DFT results

## Sc6PSe3S2 (C2/m)
r2SCAN results
shear modulus: 56.2 GPa
modulus of elasticity: 140 GPa
Poisson coefficient: 0.25
crystal density: 4.32 g/cm³
bulk modulus under hydrostatic loading: 92.6 GPa
A^U: 0.74

## ordered Cd0.2Hg0.8Se0.4Te0.6 (R3m)
r2SCAN results
min. optical phonon freq. at Γ (imag. as negative): 15.43 cm^-1

## K-Au-Bi compound K2AuBi (Cmcm), electrons
r2SCAN + SOC results
remark: The undoped crystal's own electrons and holes change the coefficient by 10 μV/K or more up to 10¹⁸ per cm³ at 900 K, and the second set's often at heavier doping and lower temperature too. Those values hang on the gap, and on giving electrons and holes the same relaxation time. r2SCAN usually makes a gap too narrow. HSE06 gives these bands a gap of 1.28 eV
maximum power factor divided by relaxation time at 300 K: 7.4 ×10¹⁰ W/(m K² s)
maximum power factor divided by relaxation time at 600 K: 26 ×10¹⁰ W/(m K² s)
maximum power factor divided by relaxation time at 900 K: 49 ×10¹⁰ W/(m K² s)

## In5Al2As7 (P1), Fe substituting for Al (site 2 of 2), 1 in 4
r2SCAN0 results
calculated largest energy gap near the Fermi level: 1.884 eV
calculated energy separation between the highest filled and lowest empty states: 1.884 eV
net magnetic moment of the simulation cell (spin only): 5 μB
largest local spin magnetic moment μ_spin: 3.936 μB